Computed values

r2SCAN+U run on CoIrAsO6 [P-31c] finished: mean phonon frequency = 393 cm-1, Debye temperature of the mean phonon frequency = 754 K, widest phonon gap = 44 cm-1, zero point energy = 73.1 meV/atom, isochoric specific heat at 298 K = 0.388 J/(g K)
r2SCAN+rVV10 run on AgCd2GaTe4 [I-42m] finished: mean phonon frequency (Ag) = 77 cm-1, mean phonon frequency (Cd) = 96 cm-1, mean phonon frequency (Ga) = 161 cm-1, mean phonon frequency (Te) = 110 cm-1
r²SCAN run on CaCu3O4 [Pm-3n] finished: mean phonon frequency = 320 cm-1, Debye temperature of the mean phonon frequency = 614 K, widest phonon gap = 0 cm-1, zero point energy = 59.6 meV/atom, isochoric specific heat at 298 K = 0.546 J/(g K)
r2SCAN+U run on MgMn2V2O8 [Amm2] finished: mean phonon frequency (Mg) = 302 cm-1, mean phonon frequency (Mn) = 182 cm-1, mean phonon frequency (V) = 411 cm-1, mean phonon frequency (O) = 428 cm-1
r²SCAN run on Ca2GaIrO6 [P21/c] finished: mean phonon frequency = 335 cm-1, Debye temperature of the mean phonon frequency = 643 K, widest phonon gap = 71 cm-1, zero point energy = 62.3 meV/atom, isochoric specific heat at 298 K = 0.450 J/(g K)
r²SCAN run on Cu2MgO4 [R3m] finished: mean phonon frequency (Cu) = 243 cm-1, mean phonon frequency (Mg) = 352 cm-1, mean phonon frequency (O) = 424 cm-1
r2SCAN+rVV10 run on suredaite (PbSnS3) finished: mean phonon frequency (Pb) = 61 cm-1, mean phonon frequency (Sn) = 134 cm-1, mean phonon frequency (S) = 231 cm-1
r2SCAN+rVV10 run on AgCuCdSnSe4 [I-4] finished: mean phonon frequency = 128 cm-1, Debye temperature of the mean phonon frequency = 245 K, widest phonon gap = 21 cm-1, zero point energy = 23.7 meV/atom, isochoric specific heat at 298 K = 0.267 J/(g K)
r²SCAN run on NiPdGe [P4/nmm] finished: mean phonon frequency (Ni) = 209 cm-1, mean phonon frequency (Pd) = 117 cm-1, mean phonon frequency (Ge) = 193 cm-1
r²SCAN run on LiInSiO4 [Pnma] finished: mean phonon frequency (Li) = 311 cm-1, mean phonon frequency (In) = 176 cm-1, mean phonon frequency (Si) = 584 cm-1, mean phonon frequency (O) = 487 cm-1
r2SCAN+U run on perovskite neodymium manganite finished: mean phonon frequency = 323 cm-1, Debye temperature of the mean phonon frequency = 619 K, widest phonon gap = 0 cm-1, zero point energy = 60.1 meV/atom, isochoric specific heat at 298 K = 0.404 J/(g K)
r2SCAN+rVV10 run on tin(II) sulfide [P212121] finished: mean phonon frequency (Sn) = 93 cm-1, mean phonon frequency (S) = 209 cm-1
r2SCAN+U run on Fe2(PO4)3 [R-3c] finished: mean phonon frequency (Fe) = 202 cm-1, mean phonon frequency (P) = 517 cm-1, mean phonon frequency (O) = 451 cm-1
r²SCAN run on Y2MgCu2 [P4/mbm] finished: mean phonon frequency (Y) = 116 cm-1, mean phonon frequency (Mg) = 191 cm-1, mean phonon frequency (Cu) = 121 cm-1
r2SCAN+rVV10 run on C8H10N4NiO6S2 [P-1] finished: mean phonon frequency (Ni) = 180 cm-1, mean phonon frequency (C) = 915 cm-1, mean phonon frequency (O) = 473 cm-1, mean phonon frequency (N) = 771 cm-1, mean phonon frequency (H) = 1691 cm-1, mean phonon frequency (S) = 269 cm-1
r²SCAN run on Zn3FeCr8S16 [R3m] finished: mean phonon frequency (Zn) = 152 cm-1, mean phonon frequency (Fe) = 182 cm-1, mean phonon frequency (Cr) = 236 cm-1, mean phonon frequency (S) = 277 cm-1
r2SCAN+U run on SrMo3O6(PO4)2 [P21/m] finished: mean phonon frequency (Sr) = 120 cm-1, mean phonon frequency (Mo) = 274 cm-1, mean phonon frequency (P) = 650 cm-1, mean phonon frequency (O) = 481 cm-1
r2SCAN+rVV10 run on Fr4Br3Cl [Pm-3m] finished: mean phonon frequency (Fr) = 40 cm-1, mean phonon frequency (Br) = 72 cm-1, mean phonon frequency (Cl) = 88 cm-1
r²SCAN run on cesium octafluororhenate(VII) [P4/nmm] finished: mean phonon frequency (Cs) = 57 cm-1, mean phonon frequency (Re) = 212 cm-1, mean phonon frequency (F) = 353 cm-1
r²SCAN run on PdCuAsO [P4/nmm] finished: mean phonon frequency (Pd) = 145 cm-1, mean phonon frequency (Cu) = 183 cm-1, mean phonon frequency (As) = 156 cm-1, mean phonon frequency (O) = 342 cm-1
r²SCAN run on CaPtSb [Pnma] finished: mean phonon frequency (Ca) = 171 cm-1, mean phonon frequency (Pt) = 83 cm-1, mean phonon frequency (Sb) = 133 cm-1
r²SCAN run on RbSm2CuS4 [Cmcm] finished: mean phonon frequency (Rb) = 84 cm-1, mean phonon frequency (Sm) = 109 cm-1, mean phonon frequency (Cu) = 112 cm-1, mean phonon frequency (S) = 228 cm-1
r²SCAN run on KLi6TaO6 [R-3m] finished: mean phonon frequency (K) = 126 cm-1, mean phonon frequency (Li) = 472 cm-1, mean phonon frequency (Ta) = 170 cm-1, mean phonon frequency (O) = 425 cm-1
r2SCAN+U run on Zn2NiV3O8 [C2] finished: mean phonon frequency (Zn) = 188 cm-1, mean phonon frequency (Ni) = 227 cm-1, mean phonon frequency (V) = 284 cm-1, mean phonon frequency (O) = 457 cm-1